Calculated properties

At the DFT-PBEsol level, BaCoSe2O8 [C2/m] (remark: doubtful: the cell isn't fully relaxed) shows a unit cell volume (Z = 2) of 356.7 Å³. At the GFN1-xTB (tight binding) level, titanium monosulfide [P-6m2] shows a unit cell volume of 31.43 Å³ and a number of atoms in the cell of 2. At the WC level, Ba2ScAgO4 [P4/mmm] shows a unit cell volume of 140.5 Å³ and a number of formula units Z of 1. At the DFT-r2SCAN level, Ti12Tl5C8 [P-6m2] shows a unit cell volume of 351.0 Å³ and a number of formula units Z of 1. At the DFT-PBEsol level, CaNiGa2 [Cmcm] shows a unit cell volume (Z = 4) of 279.6 Å³ and a volume per atom of 17.48 Å³. According to rev-vdW-DF2, L12 FePt3 has a unit cell volume of 58.74 Å³ and a number of atoms in the cell of 4. According to MACE-MPA-0 (machine-learned potential), NbLaPb2S3O3 [Pmm2] has a unit cell volume of 245.3 Å³ and a number of formula units Z of 1. At the DFT-r2SCAN level, Sc2Au2GeSi [Pm] shows a unit cell volume of 475.4 Å³ and a number of formula units Z of 4.